Calculated properties

Q: What does DFT-PBE give for tetragonal GeSc2Te4 [#119]?
A: The cell volume is 409.4 Å³ and the number of atoms in the cell is 14.

Task: estimate the AM05 result for triclinic Li2AlGaSeTe3 [#1].
Answer: unit cell volume 226.1 Å³ and number of atoms in the cell 8

Task: estimate the r2SCAN+rVV10 result for triclinic H2BPO5 [#1].
Answer: cell volume (9 atoms) 83.07 Å³

Q: What does PET-OMat-S+D3(BJ) (machine-learned potential) give for orthorhombic CdGePSb [#24]?
A: The volume of the unit cell (16 atoms) is 424.0 Å³.

Task: estimate the r2SCAN+rVV10 result for C8H4IMnO3 [P212121].
Answer: cell volume V 896.9 Å³ and number of atoms in the cell 68

Q: What does DFT-PBEsol give for Ag2GaSn [P4/mmm]?
A: The unit-cell volume (Z = 1) is 75.23 Å³.

Q: What does PET-OMat-S (machine-learned potential) give for rhombohedral La2Zn17 [#166]?
A: The cell volume V (hexagonal axes) is 965.9 Å³, the number of formula units Z is 3 and the volume per atom is 16.95 Å³.

Q: What does DFT-PBE give for tetragonal RbYV2O6 [#123]?
A: The volume of the conventional unit cell (Z = 1) is 114.4 Å³.

Q: What does PET-OMat-S (machine-learned potential) give for ilmenite-type zinc metasilicate [#148]?
A: The conventional cell volume (hexagonal axes, Z = 6) is 280.3 Å³.

Q: What does PET-MAD-S 1.6 (machine-learned potential) give for monoclinic UCd2O5 [#15]?
A: The volume of the unit cell (32 atoms) is 467.8 Å³.

Q: What does r2SCAN+rVV10 give for orthorhombic Ba3TeO4Br2 [#38]?
A: The unit cell volume (20 atoms) is 470.6 Å³ and the volume per atom is 23.53 Å³.

Q: What does r2SCANh give for orthorhombic CuVS3 [#62]?
A: The conventional cell volume (20 atoms) is 360.4 Å³.